DFT results

According to Tersoff (force field), SiO2 [C2/c] has a unit cell volume (Z = 8) of 383.7 Å³.
According to DFT-r2SCAN, TiHfGe₂O₈ [#82] has a volume of the conventional unit cell of 237.5 Å³, a number of formula units Z of 2 and a volume per atom of 9.895 Å³.
According to DFT-PBEsol, NiPdSi₂ [#25] has a unit cell volume of 50.78 Å³ and a number of atoms in the cell of 4.
According to DFT-r2SCAN, RbMgRhF6 [Imma] has a cell volume (Z = 4) of 542.9 Å³.
According to r2SCAN+rVV10, C₁₁H₁₁N₃O₂ [#2] has a volume of the unit cell (Z = 2) of 501.1 Å³.
According to DFT-HSE06, Fr₉SbP₂ [#71] has a unit cell volume of 1160 Å³ and a number of atoms in the cell of 24.
At the rSCAN level, MgPt6Zn [Fm-3m] shows a unit cell volume (32 atoms) of 479.9 Å³.
At the rVV10 level, NaKRbP [#186] shows a cell volume of 258.3 Å³ and a number of formula units Z of 2.